DFT results

Formula & Symmetry & Theory & Computed band gap of the free-standing monolayer [eV] \\
\hline
Ge2Te3 & R-3m & rev-vdW-DF2 & 0.00 \\